First-principles data

At the r2SCAN meta-GGA level, SnGa$_{5}$Ti$_{4}$ (No. 83) shows a lightness (L*) of 76, an a* (CIELAB colour) of -1, a b* (CIELAB color) of 1 and a C* of 1.